First-principles data

K3SrCe2S6 (space group C2/m) | r2SCAN+rVV10 | net magnetization: 0.00 μB per atom
RbPb2NpCl8 (space group Pmmm) | r2SCAN+rVV10 | net magnetization: 0.33 μB per atom
MnPt3Ni4 (space group P4/mmm), +1% (001) biaxial strain | DFT (LDA) (remark: not the ground state) | net magnetization: 0.59 μB per atom
CsOsHBr6 (space group P-1) | r2SCAN+rVV10 | net magnetization: 0.00 μB per atom
Mg2O(CN2) (space group P4/mmm) | r2SCAN+rVV10 | net magnetization: 0.00 μB per atom
CaHg2Te3 (space group Cc) | r2SCAN+rVV10 | net magnetization: 0.00 μB per atom
LiCu3MnTe4 (space group P-43m) | DFT-r2SCAN | net magnetization: 0.34 μB per atom
K3NaSn4O6 (space group R3) | r2SCAN+rVV10 | net magnetization: 0.00 μB per atom
GaSiO2 (space group P1) | DFT-r2SCAN | net magnetization: 0.00 μB per atom
Ce6IrBr10 (space group P-1) | r2SCAN+U | net magnetization: 0.00 μB per atom
Na5RuO5 (space group C2/m) | DFT-r2SCAN | net magnetization: 0.00 μB per atom
In3AlP4 (space group P-43m) | r2SCAN+rVV10 | net magnetization: 0.00 μB per atom
Pt2AlCrO8 (space group Immm) | DFT-r2SCAN | net magnetization: 0.10 μB per atom
Pb3FeNb2O9 (space group P-3m1) | DFT-HSE06 | net magnetization: 0.27 μB per atom
Rb3LiU2S6 (space group C2/m) | r2SCAN+rVV10 | net magnetization: 0.33 μB per atom
BiFePtO6 (space group P-31c) | r2SCAN+U | net magnetization: 0.00 μB per atom
LiBaHg2F8 (space group P-1) | DFT-r2SCAN | net magnetization: 0.08 μB per atom
Rb2BaLaF8 (space group I-4m2) | DFT-r2SCAN | net magnetization: 0.08 μB per atom
BaCaMgP2 (space group Cmc21) | DFT-r2SCAN | net magnetization: 0.00 μB per atom
Hf2CoIn (space group P4/mmm), ferromagnetic (100) planes stacked antiferromagnetically | HISS | net magnetization: 0.00 μB per atom
Ba2LuAlO5 (space group P21/m) | DFT-r2SCAN | net magnetization: 0.00 μB per atom
Na2Pt3O8 (space group C2/m) | DFT-r2SCAN | net magnetization: 0.15 μB per atom
TmMn2Sn2 (space group I4/mmm) | DFT-PBEsol | net magnetization: 1.21 μB per atom
CoPtAl2 (space group P21) | DFT-PBEsol | net magnetization: 0.15 μB per atom
Ni2Cu (space group I41/amd), (001) surface, 5.2 Å film | DFT-PBEsol (remark: doubtful) | net magnetization: 0.43 μB per atom
MnAl2 (space group P4/mmm) | r2SCAN+SOC | net magnetization: 0.63 μB per atom
Ba2SeO5 (space group I4mm) | DFT-r2SCAN | net magnetization: 0.00 μB per atom
Y2Mn3CoGa4 (space group P-4m2), on the lattice of Y2Mn3CoSi4 | DFT-PBEsol | net magnetization: 0.65 μB per atom
Ni4Bi2S (space group P4/mmm) | r2SCAN+rVV10 (remark: the magnetic order is undecided) | net magnetization: 0.00 μB per atom
Sr2ZrMoO6 (space group P21/c) | r2SCAN+U | net magnetization: 0.00 μB per atom
VCu6In (space group P4/mmm), constrained to the VPd6In lattice | r2SCAN+rVV10 | net magnetization: 0.32 μB per atom
Zr2PdMn3Al2 (space group P3m1), -0.8% (10-10) biaxial strain | DFT-r2SCAN | net magnetization: 1.25 μB per atom